When triclinic C₁₀H₈Cl₃N₃OS [P-1, #2] is calculated with r2SCAN+rVV10, the formation energy from the elements is -0.06 eV/atom.
We ran r2SCAN on tetragonal FeCo₂SnN [P4/mmm, #123] and found that its Fermi-level density of states g(EF) in the presence of SOC is 0.28 per eV per atom.
We ran r2SCAN on monoclinic Cm(SO₄)Cl [P2₁/c, #14] and found that its mean net Bader charge per curium atom is 2.26 e, its average partial charge on sulfur by Bader partitioning is 4.11 e, its average partial charge on chlorine by Bader partitioning is -0.69 e and its average partial charge on oxygen by Bader partitioning is -1.42 e.
When orthorhombic tricopper silicide [Cmmm, #65] is calculated with r2SCAN, the ε2^inter(0.5 eV) is 34, the ε2^inter(0.75 eV) is 30, the ε2^inter(1 eV) is 26, the ε2^inter(1.25 eV) is 25, the ε2^inter(1.5 eV) is 22 and the ε2^inter(2 eV) is 19.